Calculated properties

- PbSeSnTe (P2/m, no. 10): PET-OMat-S (machine-learned potential) cell volume (8 atoms) 252.4 Å³
- CrO6Sc3 (R-3, no. 148): PBE cell volume (hexagonal axes, 60 atoms) 692.4 Å³, volume per atom 11.54 Å³
- ThCu2P2 (P-3m1): r2SCAN+rVV10 cell volume V 89.40 Å³, number of formula units Z 1, volume per atom 17.88 Å³
- tetragonal HfO3Sr: r2SCAN conventional cell volume 271.7 Å³, number of formula units Z 4, volume per atom 13.59 Å³
- wurtzite SeZn: PBEsol cell volume 89.84 Å³, number of atoms in the cell 4, volume per atom 22.46 Å³
- La2OSn2Y2 (I4/mmm, no. 139): PBEsol unit-cell volume (14 atoms) 363.4 Å³
- Cd3S8Zn5 (P3m1, no. 156): PET-OMat-S (machine-learned potential) unit cell volume 357.3 Å³, number of atoms in the cell 16, volume per atom 22.33 Å³
- As2CaZn2 (P-3m1, no. 164): PBE conventional cell volume 107.0 Å³, number of atoms in the cell 5
- Rn (P63/mmc, no. 194): HSE06+D3 (remark: doubtful: two programs disagree under rVV10) cell volume V 153.8 Å³, number of atoms in the cell 2
- CoRh (P-6m2, no. 187): PBE cell volume 25.73 Å³, number of formula units Z 1, volume per atom 12.87 Å³
- Cl5La3O4Ti (Pnma, no. 62): r2SCAN+D3(BJ) unit-cell volume (52 atoms) 997.3 Å³
- FeCuC5N6O (I4mm): PBEsol unit cell volume (28 atoms) 537.7 Å³
- O6Sc3Zr (P21/m, no. 11): MACE-MPA-0 (machine-learned potential) unit-cell volume 225.3 Å³, number of atoms in the cell 20
- CCuLaMn (P4/nmm, no. 129): r2SCAN unit cell volume (Z = 2) 125.8 Å³
- Ga3S7 (Cc, no. 9): r2SCAN+rVV10 unit cell volume 3728 Å³, number of formula units Z 16
- Mn3N4Si (I-4m2, no. 119): r2SCAN conventional cell volume 163.2 Å³, number of atoms in the cell 16, volume per atom 10.20 Å³